First-principles data

crystal & symmetry & case & theory & remark & result & lab value \\
\hline
demicheleite-(I) (bismuth thioiodide) & - & - & r²SCAN+rVV10 & - & rigidity modulus 11.5 GPa; elastic modulus 29.4 GPa; Poisson coefficient 0.28; ρ_calc 6.59 g/cm^3; hydrostatic bulk modulus 20.8 GPa; universal anisotropy factor AU 1.8 & density = 6.75 g/cm³ (paraelectric phase I, X-ray density) \\
orthorhombic diantimony trisulfide & - & - & r²SCAN0 & - & enthalpy of formation -0.28 eV/atom & formation enthalpy = -36 kcal/mol (298 K) \\
tetragonal Ge2 Pd7 Y1 & I4/mmm & - & r2SCAN meta-GGA & - & ρ × λ (worst axis) 21.4 ×10⁻¹⁶ Ω m² & - \\
Si(001)/ZrNi2Ga interface & - & - & r²SCAN with HSE06 band edges & this method failed its lab check & n-type Schottky barrier 0.41 eV; p-type Schottky barrier 0.71 eV & - \\
FeNi4Al & C2/m & (100) surface, 7.6 Å film & DFT-LDA & - & total magnetic moment per atom 0.69 μB/atom & - \\
tetragonal Al1 Ga5 & I4/mcm & - & r2SCAN meta-GGA & - & hyperbolic window width 0.00 eV; average imaginary part of the interband relative permittivity (800–2500 nm) 98 & - \\
orthorhombic Ca3 Sc1 Te4 & Cmmm & - & r²SCAN+rVV10 & - & distance between the nearest scandium and tellurium atoms 3.01 Å; distance between the nearest calcium and tellurium atoms 3.10 Å & - \\
tetragonal Ba5 F1 Sb3 & I4/mcm & - & r²SCAN + spin-orbit coupling & - & hole-band spin splitting 0.00 meV; spin-splitting parameter α of the valence band 0.00 eV Å; spin-orbit-induced spin splitting in the conduction band 0.00 meV; linear spin-splitting coefficient of the conduction band 0.00 eV Å & - \\
monoclinic Ge2 Pt1 Se2 Te2 & C2/m & electrons & r²SCAN + spin-orbit coupling & The undoped crystal's own electrons and holes change the coefficient by 10 μV/K or more up to 10¹⁸ per cm³ at 300 K, up to 10¹⁹ at 600 K and up to 10²⁰ at 900 K, and the second set's often at heavier doping and lower temperature too. Those values hang on the gap, and on giving electrons and holes the same relaxation time. r2SCAN usually makes a gap too narrow. HSE06 gives these bands a gap of 0.40 eV & maximum PF/τ at 300 K with a Seebeck coefficient of at least 100 μV/K in magnitude 10 ×10¹⁰ W/(m K² s) & - \\
sphalerite (zinc monosulfide) & - & - & r2SCAN meta-GGA & - & temperature coefficient of the valence band edge at 300 K (fixed lattice) 0.19 meV/K; ZPR_v at fixed lattice constants 54 meV; VBM renormalization at 300 K without thermal expansion 90 meV & - \\
tetragonal Co1 Cr2 & I4/mmm & Mn_Co center, 1 out of 9 & DFT (PBEsol) & - & density of states N(E) averaged over approximately EF ± 0.4 eV 0.986 states/eV per atom; spin polarization near the Fermi level -3.64 %; maximum spin magnetic moment on a single atom 0.803 μB & - \\
rhombohedral O9 Re2 Sr3 & R-3m & - & r2SCAN meta-GGA & - & unscreened plasma frequency 2.39 eV; vF,rms 2.92 ×10⁵ m/s; λ × ρ0 25.6 ×10⁻¹⁶ Ω m²; plasma frequency along the direction where it is lowest 0.84 eV; max. plasma freq. 2.87 eV; ρλ product along the best axis 17.9 ×10⁻¹⁶ Ω m² & - \\
monoclinic Al2 Ga1 O12 V3 & C2 & - & HSE06 hybrid DFT & - & HSE06 Young's modulus 40 GPa; rigidity modulus 19 GPa; bulk modulus 14 GPa; G_min 12.1 GPa & - \\
amorphous Si-N-O (40 at.% N and 20 at.% O, balance Si) & - & H_i center, mean across sites & HSE06 hybrid DFT & this method failed its lab check in oxides; a learned potential made the glass; only 6 of 12 sites gave a value & Anderson effective correlation energy U for the 0 charge state -1.65 eV & - \\
trigonal Hf1 Mo3 V8 & P3m1 & Vac_Mo^0 center (next to 4 Mo and 12 V), supercell size: 36 atoms & rMS-RPBEl & - & density of states N(E) averaged over approximately EF ± 0.4 eV 1.065 states/eV per atom & - \\
amorphous As35Sb31Se34 & - & - & r²SCAN+rVV10 & a learned potential made the glass & ion-clamped dielectric constant 15.0; static dielectric constant ε0 26.7 & - \\
Ba2ZnN2(001) (I4/mmm) with a PtP2(100) (Pa-3) overlayer & - & - & r²SCAN+rVV10 & - & work of interfacial separation 1.35 J m-2; shortest nearest-neighbor distance across the interface 1.68 Å; interface dipole 4.43 eV & - \\
cubic Fe4 Mn1 Ti1 & F-43m & +3.38% shear, axes [001] and [110] & MS0 & doubtful & density of states N(E) averaged over approximately EF ± 0.2 eV 0.533 states/eV per atom; spin polarization near the Fermi level 10.20 %; maximum spin magnetic moment on a single atom 3.611 μB & - \\
LaCdZn2P3 & P63mc & - & DFT (PBEsol) & - & total magnetic moment per atom 0.00 μB/atom & - \\
trigonal Hf1 In1 N1 Ti1 & P-3m1 & - & r2SCAN meta-GGA & - & elastic tensor component C11 289 GPa; elastic tensor component C12 84.4 GPa; elastic tensor component C13 85.5 GPa; elastic tensor component C33 273 GPa; elastic tensor component C44 100 GPa; elastic tensor component C14 -5.2 GPa & - \\
Er3Cu4Sn4 & C2/m & - & r2SCAN meta-GGA & - & ρ × λ (worst axis) 48.4 ×10⁻¹⁶ Ω m² & - \\
PaOCl2 & Pbam & - & r2SCAN meta-GGA & - & highest spin moment in any atom-centred sphere 0.81 μB; energy difference E_non-AM − EAM between the most stable non-altermagnetic and altermagnetic orders -0.4 meV per magnetic atom & - \\
monoclinic In4 Mg3 Pd2 & C2/m & - & r2SCAN meta-GGA & - & electronic density of states at the Fermi level N(EF) 0.33 per eV per atom & - \\
tetragonal Ge1 Ru5 Si2 Zr2 & P4/mbm & - & r2SCAN meta-GGA & - & average net Bader charge per Zr atom 1.69 e; average net Bader charge per Ru atom -0.96 e; average net Bader charge per Ge atom 0.15 e; average net Bader charge per Si atom 0.63 e & - \\
FeTaTe4 & C2/m & - & r²SCAN+rVV10 & - & computed single-layer band gap 0.00 eV & - \\
monoclinic Ba3 Cu1 O9 Ta2 & C2/m & - & r2SCAN meta-GGA & elastically unstable & elastic tensor component C44 -2.0 GPa; elastic tensor component C55 78.7 GPa; elastic tensor component C66 47.9 GPa; elastic tensor component C15 16.7 GPa; elastic tensor component C25 15.8 GPa; elastic tensor component C35 19.1 GPa & - \\
trigonal Ba1 O8 V2 Zn2 & P-3 & - & r2SCAN meta-GGA & - & mean Ba Bader volume 25.8 Å^3; mean Zn Bader volume 11.3 Å^3; mean V Bader volume 7.7 Å^3; mean O Bader volume 17.6 Å^3 & - \\
amorphous In0.65Ge0.22Zn0.13O1.55 & - & - & r²SCAN+rVV10 & a learned potential made the glass & amorphous limit of thermal conductivity (Cahill–Pohl) at 300 K 0.90 W/m·K; high-T Cahill-Watson-Pohl minimum thermal conductivity 1.0 W/m·K; longitudinal sound velocity 4.98 km/s; transverse acoustic velocity 2.49 km/s & - \\
monoclinic O1 Sb1 Se1 & C2 & T = 600 K & r²SCAN+rVV10 & - & lattice thermal conductivity κL in the a direction 1.0 W/m·K; lattice thermal conductivity κl in the b direction 1.5 W/m·K; lattice thermal conductivity along the c axis 0.62 W/m·K & - \\
AgBiO3 & R-3 & - & r2SCAN meta-GGA & - & electronic density of states at the Fermi level N(EF) 0.15 per eV per atom & - \\
tetragonal K1 Sr3 Zn2 & P4mm & - & r2SCAN meta-GGA & - & ρ_calc 3.024 g/cm^3; average nearest-neighbor distance 3.381 Å; lattice parameter a 3.990 Å; unit-cell edge length c 14.93 Å; mean distance between the potassium site and the 9 closest atoms 3.842 Å & - \\
alpha″-Fe8N & - & - & r2SCAN meta-GGA & - & rigidity modulus 84.3 GPa; elastic modulus 221 GPa; Poisson coefficient 0.31; ρ_calc 7.58 g/cm^3; hydrostatic bulk modulus 196 GPa; universal anisotropy factor AU 0.27 & density = 7.5 g/cm³ (x-ray density) \\